| crystal | space group | functional | result |
|---|---|---|---|
| RuSi2 | P4/mmm, No. 123 | rMS-RPBEl | unit cell volume (Z = 1) 42.84 Å³ |
| MoSSe | P3m1, No. 156 | vdW-DF3-opt2 | cell volume (Z = 1) 56.34 Å³ |
| Au5Fr8S | I-4, No. 82 | r2SCAN | unit cell volume 1287 Å³; number of atoms in the cell 28 |
| AlO6Ti2Tl | C2/m, No. 12 | r²SCAN+rVV10 | unit cell volume 521.6 Å³; number of formula units Z 4; volume per atom 13.04 Å³ |
| CuSiZr | Pnma, No. 62 | r2SCAN | unit cell volume 185.2 Å³; number of formula units Z 4 |
| tetragonal tungsten bronze K2Nb5O15Tb | - | HSE06 | cell volume (46 atoms) 609.0 Å³ |
| InS3Si | C2/m, No. 12 | HSE06+D3(BJ) | unit cell volume (Z = 4) 420.4 Å³ |
| OsTh2 | P6/mmm, No. 191 | r²SCAN+rVV10 | volume of the unit cell (Z = 2) 172.3 Å³ |
| SrPdZn3 | I4mm | PBEsol | unit-cell volume (Z = 2) 195.2 Å³ |
| Cd3Hg2Se3S2 | Cm | PET-MAD-S 1.6 (machine-learned potential) | cell volume V 554.8 Å³; number of atoms in the cell 20 |
| Ga2GeMn | P4_2/mnm, No. 136 | PBE | unit-cell volume (Z = 4) 265.0 Å³; volume per atom 16.56 Å³ |
| InSn3Ti12 | Pmmm, No. 47 | r2SCAN | conventional cell volume 293.3 Å³; number of formula units Z 1 |